formula; symmetry; case; functional; result
VRe2; #227; on the lattice of VMn2; PBEsol; "mean nearest-neighbour (NN) spacing 2.428 Å; mean Re-site bond distance (CN = 6) 2.296 Å"
TaTi3C4; #221; on the lattice of Hf3TaC4; r2SCAN; "mean nearest-neighbour (NN) spacing 2.292 Å; mean Ti-site bond distance (CN = 6) 2.292 Å"